Simulation summary

## tetragonal H6NaPt2Sr (space group P4/mmm)
PBEsol with the coupling to phonons results
Sommerfeld coefficient: 4.25 mJ/(mol K²)

## tetragonal CuRhZr4 (space group I422)
PBEsol with the coupling to phonons results
Sommerfeld coefficient: 34.54 mJ/(mol K²)

## RaAu (space group Pm-3m)
PBEsol with the coupling to phonons results
Sommerfeld coefficient: 6.64 mJ/(mol K²)

## hexagonal BaCuSi (space group P6_3/mmc)
PBEsol with the coupling to phonons results
Sommerfeld coefficient: 7.70 mJ/(mol K²)

## cubic IrLiSc2 (space group Fm-3m)
PBEsol with the coupling to phonons results
Sommerfeld coefficient: 7.01 mJ/(mol K²)

## half-Heusler MgNiSb
PBEsol with the coupling to phonons results
Sommerfeld coefficient: 4.22 mJ/(mol K²)

## CaIrP (space group P213)
PBEsol with the coupling to phonons results
Sommerfeld coefficient: 1.81 mJ/(mol K²)

## BaAg2 (space group Imma)
PBEsol with the coupling to phonons results
Sommerfeld coefficient: 2.79 mJ/(mol K²)

## SrRu2B2 (space group I4/mmm)
PBEsol with the coupling to phonons results
Sommerfeld coefficient: 7.22 mJ/(mol K²)

## rhombohedral CuGaSr2 (space group R3m)
PBEsol with the coupling to phonons results
Sommerfeld coefficient: 11.36 mJ/(mol K²)

## Nb3AuB4 (space group P-6m2)
PBEsol with the coupling to phonons results
Sommerfeld coefficient: 14.81 mJ/(mol K²)

## cubic CaHgPb6 (space group Fm-3m)
PBEsol with the coupling to phonons results
Sommerfeld coefficient: 13.01 mJ/(mol K²)

## orthorhombic AuSr (space group Cmcm)
PBEsol with the coupling to phonons results
Sommerfeld coefficient: 3.79 mJ/(mol K²)

## Sc2Os (space group I4/mmm)
PBEsol with the coupling to phonons results
Sommerfeld coefficient: 2.78 mJ/(mol K²)

## tetragonal AsLiSiTi (space group P4/nmm)
PBEsol with the coupling to phonons results
Sommerfeld coefficient: 2.99 mJ/(mol K²)

## cubic TaTc (space group Pm-3m)
PBEsol with the coupling to phonons results
Sommerfeld coefficient: 1.28 mJ/(mol K²)